Computed values

NiFe3O5F (C2) by r²SCAN+U -> magnetic moment 0.00 μ_B/atom
IrV2S6 (No. 2) by r²SCAN+rVV10 -> magnetic moment 0.00 μ_B/atom